Task: estimate the r²SCAN with HSE06 band edges result for a Li atom occupying a Cd lattice site in ZnCdGe₂P₄ (I-4, no. 82) (optimal growth conditions for forming the defect).
Answer: formation energy with Fermi level at valence band top (charge +1) 1.70 eV, formation energy with Fermi level at valence band top (charge 0) 1.17 eV and formation energy with Fermi level at valence band top (charge -1) 1.20 eV

Task: estimate the DFT (LDA) result for BiMgRb (P4/nmm, no. 129) (-1.5% (110) biaxial strain).
Answer: theoretical smallest direct gap 0.561 eV

Task: estimate the DFT-PBEsol result for the (110) surface of KBr₃ (P-1, no. 2) (10.9 Å slab).
Answer: surface energy 0.1 J/m2

Task: estimate the DFT (r2SCAN) result for the (001) surface of CoNb₄Si (P4/mcc, no. 124) (ISPIN = 1).
Answer: surface energy 2.7 J/m2

Q: What does r²SCAN+rVV10 give for Sn₂Cs₂As₂Se (C2/m, no. 12)?
A: The formation energy is -0.6 eV/atom.

Q: What does DFT (r2SCAN) give for the (11-20) surface of Rb4KH5 (R-3m) (4.1 Å film)?
A: The surface ionization energy is 3.5 eV.

Q: What does PET-MAD-S 1.6 (machine-learned potential) give for ZnHg₂Mg₂S₅ (R3m, no. 160)?
A: The lowest optical phonon at the zone centre (negative if imaginary) is 21.71 cm⁻¹.

Q: What does DFT (r2SCAN) give for AlCu₃Ca₄ (Cm, no. 8)?
A: The bulk modulus is 38 GPa.

Task: estimate the r²SCAN with HSE06 band edges result for a P atom occupying a S lattice site in NaKS (Pnma, no. 62) (optimal growth conditions for forming the defect).
Answer: formation energy with Fermi level in mid gap 0.92 eV

Q: What does hybrid DFT (HSE06) give for an In atom occupying a Zr lattice site in monoclinic ZrO₂ (P2₁/c, no. 14) (remark: the host may rearrange around In_Zr(+1))?
A: The net spin moment (charge +1) is 2 μB.

Task: estimate the SG4 result for RbCaSbI6 (P312) (+1.5% biaxial strain in the (0001) plane).
Answer: lowest optical phonon at the zone centre (negative if imaginary) 13.94 cm⁻¹

Q: What does hybrid DFT (HSE06) give for Zn₃Ni₃Ge (R-3m, no. 166) (remark: without LO-TO splitting)?
A: The highest zone-center phonon frequency is 282 cm-1.

Q: What does DFT (r2SCAN) give for SnIr₄Mg₃ (Im-3m, no. 229)?
A: The shear modulus is 98 GPa and the Young's modulus is 249 GPa.

Q: What does DFT (r2SCAN) give for InNi₂Tm₄Ge₄ (C2/m, no. 12)?
A: The elastic constant (C44) is 75.7 GPa, the elastic constant (C55) is 54.1 GPa, the elastic constant (C66) is 71.4 GPa, the elastic constant (C15) is -12.0 GPa, the elastic constant (C25) is 8.8 GPa and the elastic constant (C35) is 2.5 GPa.

Q: What does DFT (r2SCAN) give for Ba₃B₂ (I4/mmm, no. 139)?
A: The density is 3.53 g/cm³, the cohesive energy is 3.78 eV/atom and the states at Fermi level is 0.45 per eV per atom.

Task: estimate the r²SCAN+rVV10 with HSE06 band edges result for GaSe on Sb2Te2Se.
Answer: electron barrier from the lower sheet into the upper 1.060 eV

Task: estimate the hybrid DFT (HSE06) result for half-Heusler PtErSb.
Answer: undoped conductivity over relaxation time (600 K) 0.0059 ×10¹⁸ per Ω m s and undoped conductivity over relaxation time (900 K) 0.13 ×10¹⁸ per Ω m s

Q: What does DFT (r2SCAN) give for Zn₃HgS₄ (P-43m, no. 215) (temperature: 300 K)?
A: The frequency below which heat is carried in 100 nm grains (50%) is 77 cm-1 and the frequency below which heat is carried in 100 nm grains (90%) is 142 cm-1.

Task: estimate the DFT (r2SCAN) result for YPS (Pnma, no. 62).
Answer: absorption of a small sphere in water (400 to 700 nm) 4.7 μm²/μm³ and absorption of a small sphere in water (700 to 1350 nm) 1.7 μm²/μm³

Task: estimate the r²SCAN+rVV10 result for AlMg₂AgS₄ (Cmmm, no. 65).
Answer: shear modulus 47.8 GPa and Young's modulus 121 GPa

Task: estimate the r²SCAN+rVV10 result for the (110) surface of HgBeTe2 (I-42d) (ending in Te over HgBe).
Answer: outer atoms move out from slab middle (Te) 0.19 Å

Q: What does PET-OMat-S (machine-learned potential) give for ZrCuGe (P63/mmc)?
A: The volume is 17 Å³/atom.

Q: What does DFT (r2SCAN) give for Fe₃₁Ge (Fm-3m, no. 225)?
A: The formation energy is 0.0 eV/atom.

Q: What does DFT (r2SCAN) give for Sc₂C (P-3m1, no. 164)?
A: The shear modulus is 35 GPa and the Young's modulus is 91 GPa.